Computed values

Within DFT (r2SCAN), intermetallic Sc₃IrGa₅ (space group P-62m) is found to have a mean net atomic charge of Sc from Bader analysis of 1.54 e, a mean net atomic charge of Ir from Bader analysis of -1.79 e and a mean net atomic charge of Ga from Bader analysis of -0.57 e. intermetallic LaMg₃Co (space group P2₁/m) was studied in DFT (r2SCAN), where its L* equals 83, its a* (CIELAB colour) equals 0.00, its color parameter b* equals 1 and its chroma C* equals 1. Within DFT (r2SCAN), the cadmium uranium oxide CdUO₄ (space group Cmmm) is found to have a cv at 298 K of 0.295 J/g·K. Within a learned potential, in random cells that it relaxed and DFT didn't, the zinc beryllium telluride ZnBe₄Te₅ (space group R3m) (pair: Be Zn) is found to have a MLIP ordering energy (MLIP-relaxed cells, no DFT relaxation) of -8 meV per atom. Within r2SCAN+U, the radium cobalt rhenium oxide Ra₂CoReO₆ (space group Fm-3m) is found to have an energy above the hull (EAH) of 31 meV per atom, a calculated density of 9.49 g/cm^3 and a formation energy with SOC of -2.327 eV atom⁻¹. Within r2SCAN with HSE06 band edges, a vacancy on the oxygen sublattice in double perovskite NaCa₂IO₆ (4e (0.18, 0.17, 0.45)) (remark: further charges may be stable) is found to have an unpaired-electron count n_unp at a net charge of +2 of 0.00, an unpaired-electron count n_unp at a net charge of +1 of 1 and an unpaired-electron count n_unp at a net charge of 0 of 0.00. BaPdS₂(010) deposited on Ca₃SiO(110) was studied in r2SCAN+rVV10, where its interface separation energy equals 1.00 J m-2, its d_min (film–substrate) equals 2.70 Å and its interface dipole (ID) equals 0.19 eV. Within r2SCAN+rVV10, Y₂Ti₂O₅Te₂ (space group I4/mmm) (300 K) is found to have a median velocity of phonons carrying heat along the worst-conducting direction of 2.1 km s⁻¹ and a median lifetime of heat-carrying phonons along the direction of lowest thermal conductivity of 180 ps.